Simulation summary

* AlGaS2Te [Pmm2], 2:2 superlattice: DFT (r2SCAN) energy of formation -0.9 eV/atom
* ordered NaIn0.5Al0.5S2 [I-4]: DFT (LDA) energy of formation -1.1 eV/atom